DFT results

Q: What does r²SCAN give for Lu3AlO6 in Cmc2_1 (at 300 kelvin)?
A: The frequency below which heat is carried (50%) is 56 cm-1 and the frequency below which heat is carried (90%) is 180 cm-1.

Task: estimate the r²SCAN result for 3R-AgScO2 (at 300 kelvin).
Answer: frequency below which heat is carried (50%) 102 cm-1 and frequency below which heat is carried (90%) 271 cm-1

Q: What does r²SCAN give for CaY2O4 in Cmcm (at 600 kelvin)?
A: The frequency below which heat is carried (50%) is 99 cm-1 and the frequency below which heat is carried (90%) is 276 cm-1.

Task: estimate the r²SCAN result for Y3BiO7 in Cmcm (at 300 kelvin).
Answer: frequency below which heat is carried (50%) 56 cm-1 and frequency below which heat is carried (90%) 250 cm-1

Q: What does r2SCAN+U give for FePO4·H2O in C2/c (at 300 kelvin)?
A: The frequency below which heat is carried (50%) is 78 cm-1 and the frequency below which heat is carried (90%) is 207 cm-1.

Task: estimate the r2SCAN+rVV10 result for MnOSe in Pnma (at 600 kelvin).
Answer: frequency below which heat is carried (50%) 68 cm-1 and frequency below which heat is carried (90%) 135 cm-1

Q: What does r²SCAN give for Ca2SnO4 (calcium orthostannate) in Pbam (at 600 kelvin)?
A: The frequency below which heat is carried (50%) is 87 cm-1 and the frequency below which heat is carried (90%) is 265 cm-1.

Q: What does r2SCAN+rVV10 give for SrAt2 in P-3m1 (at 300 K)?
A: The frequency below which heat is carried (50%) is 24 cm-1 and the frequency below which heat is carried (90%) is 60 cm-1.